Calculated properties

formula	space group	functional	result
Ti3AgN	Cmcm	r2SCAN meta-GGA	ε_2^inter(3 eV) 11; ε_2^inter(5 eV) 7.6
cubic IrLiLu2	No. 225	r2SCAN meta-GGA	ε_2^inter(3 eV) 10; ε_2^inter(5 eV) 10
cubic FeO6SnSr2	No. 225	r2SCAN+U	ε_2^inter(0.5 eV) 26; ε_2^inter(0.75 eV) 6.5; ε_2^inter(1 eV) 6.4; ε_2^inter(1.25 eV) 5.2; ε_2^inter(1.5 eV) 3.1; ε_2^inter(2 eV) 1.1
tetragonal Ga3Pt4Sr2Zr	No. 115	r2SCAN meta-GGA	ε_2^inter(0.5 eV) 49; ε_2^inter(0.75 eV) 48; ε_2^inter(1 eV) 32; ε_2^inter(1.25 eV) 26; ε_2^inter(1.5 eV) 31; ε_2^inter(2 eV) 12
tetragonal CaMg4Pd5	No. 123	r2SCAN meta-GGA	ε_2^inter(3 eV) 6.1; ε_2^inter(5 eV) 4.0
orthorhombic Ag3Ca2Zn4	No. 69	r2SCAN meta-GGA	ε_2^inter(3 eV) 4.2; ε_2^inter(5 eV) 3.4
monoclinic Ag2Au6Pd	No. 12	r2SCAN meta-GGA	ε_2^inter(3 eV) 7.8; ε_2^inter(5 eV) 5.1
orthorhombic BaCuGa5Pt	No. 44	r2SCAN meta-GGA	ε_2^inter(3 eV) 11; ε_2^inter(5 eV) 6.5
LiCaSi2	Pnma	r2SCAN meta-GGA	ε_2^inter(3 eV) 12; ε_2^inter(5 eV) 8.5
orthorhombic Ag6Al6Ca	No. 71	r2SCAN meta-GGA	ε_2^inter(3 eV) 11; ε_2^inter(5 eV) 4.1
CrFeB2	Amm2	r2SCAN meta-GGA	ε_2^inter(0.5 eV) 25; ε_2^inter(0.75 eV) 27; ε_2^inter(1 eV) 37; ε_2^inter(1.25 eV) 34; ε_2^inter(1.5 eV) 27; ε_2^inter(2 eV) 24
tetragonal AsHfSi	No. 129	r2SCAN meta-GGA	ε_2^inter(3 eV) 18; ε_2^inter(5 eV) 15
Sr3Ag2Au	Cmmm	r2SCAN meta-GGA	ε_2^inter(3 eV) 5.2; ε_2^inter(5 eV) 4.4
Au2AgIn	Pmmn	r2SCAN meta-GGA	ε_2^inter(3 eV) 6.1; ε_2^inter(5 eV) 3.8
ThOs2B2	Fddd	r2SCAN meta-GGA	ε_2^inter(0.5 eV) 29; ε_2^inter(0.75 eV) 18; ε_2^inter(1 eV) 16; ε_2^inter(1.25 eV) 17; ε_2^inter(1.5 eV) 20; ε_2^inter(2 eV) 25
trigonal Ba2Bi6Rh	No. 164	r2SCAN+rVV10	ε_2^inter(3 eV) 11; ε_2^inter(5 eV) 6.1